First-principles data

Formula	Space group	Functional	Result
SrRuGe3	No. 194	r2SCAN meta-GGA	field gradient Vzz (Sr) 3.09 ×10²¹ V/m²; field gradient's asymmetry (Sr) 0.00; quadrupole coupling size (Sr) 22.8 MHz; highest NQR line (Sr) 3.80 MHz; field gradient Vzz (Ru) 4.54 ×10²¹ V/m²; field gradient's asymmetry (Ru) 0.00
Pd8Au2Al	No. 12	r2SCAN meta-GGA	field gradient Vzz (Al) -0.40 ×10²¹ V/m²; field gradient's asymmetry (Al) 0.53; quadrupole coupling size (Al) 1.41 MHz; highest NQR line (Al) 0.404 MHz
TmRhSn	P-62m	r2SCAN meta-GGA	field gradient Vzz (Sn) -9.35 ×10²¹ V/m²; field gradient's asymmetry (Sn) 0.87
CrPd2	No. 62	r2SCAN meta-GGA	field gradient Vzz (Cr) 0.72 ×10²¹ V/m²; field gradient's asymmetry (Cr) 0.45; quadrupole coupling size (Cr) 2.60 MHz; highest NQR line (Cr) 1.34 MHz
BaMg2IrGe	P4/mmm	r2SCAN meta-GGA	field gradient Vzz (Ba) -2.66 ×10²¹ V/m²; field gradient's asymmetry (Ba) 0.00; quadrupole coupling size (Ba) 15.2 MHz; highest NQR line (Ba) 7.58 MHz; field gradient Vzz (Mg) -4.90 ×10²¹ V/m²; field gradient's asymmetry (Mg) 0.42
SrCaZnGa	No. 38	r2SCAN meta-GGA	field gradient Vzz (Sr) 2.10 ×10²¹ V/m²; field gradient's asymmetry (Sr) 0.91; quadrupole coupling size (Sr) 15.5 MHz; highest NQR line (Sr) 2.40 MHz; field gradient Vzz (Ca) 1.24 ×10²¹ V/m²; field gradient's asymmetry (Ca) 0.19
Zr2ZnB2	Cmmm	r2SCAN meta-GGA	field gradient Vzz (Zr) -3.07 ×10²¹ V/m²; field gradient's asymmetry (Zr) 0.61; quadrupole coupling size (Zr) 13.1 MHz; highest NQR line (Zr) 3.69 MHz; field gradient Vzz (Zn) 2.25 ×10²¹ V/m²; field gradient's asymmetry (Zn) 0.11
LiMgInBr6	P-31c	r²SCAN+rVV10	field gradient Vzz (Li) -0.022 ×10²¹ V/m²; field gradient's asymmetry (Li) 0.00; quadrupole coupling size (Li) 0.021 MHz; highest NQR line (Li) 0.011 MHz; field gradient Vzz (Mg) 0.028 ×10²¹ V/m²; field gradient's asymmetry (Mg) 0.00
BaCaPd2Zn2	P-3m1	r2SCAN meta-GGA	field gradient Vzz (Zn) 6.54 ×10²¹ V/m²; field gradient's asymmetry (Zn) 0.00; quadrupole coupling size (Zn) 19.3 MHz; highest NQR line (Zn) 5.79 MHz
LaBi2O4Te	No. 123	r2SCAN meta-GGA	field gradient Vzz (Te) -50.0 ×10²¹ V/m²; field gradient's asymmetry (Te) 0.00
Zn6GaAl5	No. 65	r2SCAN meta-GGA	field gradient Vzz (Ga) 2.24 ×10²¹ V/m²; field gradient's asymmetry (Ga) 0.26; quadrupole coupling size (Ga) 9.25 MHz; highest NQR line (Ga) 4.67 MHz
Sc2Au4Al3	Cmce	r2SCAN meta-GGA	field gradient Vzz (Sc) 1.93 ×10²¹ V/m²; field gradient's asymmetry (Sc) 0.68; quadrupole coupling size (Sc) 10.3 MHz; highest NQR line (Sc) 2.09 MHz